Computed values

Ta2Ni3Si in P6_3/mmc | r2SCAN meta-GGA | max. atomic moment 0.57 Bohr magnetons | saturation magnetization 0.44 T | absolute DOS spin polarization at E_F 5 % | energy of the lowest non-ferromagnetic order relative to the ferromagnetic state 17 meV per magnetic atom
MnPdZn in Pnma | r2SCAN meta-GGA | max. atomic moment 4.02 Bohr magnetons | saturation magnetization 0.00 T | absolute DOS spin polarization at E_F 0.00 % | energy of the lowest non-ferromagnetic order relative to the ferromagnetic state -40.2 meV per magnetic atom
LuTiO3 perovskite | r2SCAN+U | max. atomic moment 0.68 Bohr magnetons | saturation magnetization 0.21 T | energy of the lowest non-ferromagnetic order relative to the ferromagnetic state 4 meV per magnetic atom
Ti2NbCr3Si3 in Amm2 | r2SCAN meta-GGA | max. atomic moment 2.25 Bohr magnetons | saturation magnetization 0.47 T | absolute DOS spin polarization at E_F 40 % | energy of the lowest non-ferromagnetic order relative to the ferromagnetic state 49 meV per magnetic atom
Ti2TaTl in Fm-3m | r2SCAN meta-GGA | max. atomic moment 0.71 Bohr magnetons | saturation magnetization 0.00 T | absolute DOS spin polarization at E_F 0.00 % | energy of the lowest non-ferromagnetic order relative to the ferromagnetic state -15 meV per magnetic atom
VSe2 in Pnnm | r2SCAN+D4 | max. atomic moment 2.20 Bohr magnetons | saturation magnetization 0.00 T | absolute DOS spin polarization at E_F 0.00 % | energy of the lowest non-ferromagnetic order relative to the ferromagnetic state -40 meV per magnetic atom
Cu9Nb8O24 in C2/m | r2SCAN meta-GGA (remark: the magnetic order is undecided) | max. atomic moment 0.07 Bohr magnetons | saturation magnetization 0.02 T
NpRh3 in Pm-3m | r2SCAN meta-GGA | max. atomic moment 2.74 Bohr magnetons | saturation magnetization 0.00 T | absolute DOS spin polarization at E_F 0.00 % | energy of the lowest non-ferromagnetic order relative to the ferromagnetic state -127 meV per magnetic atom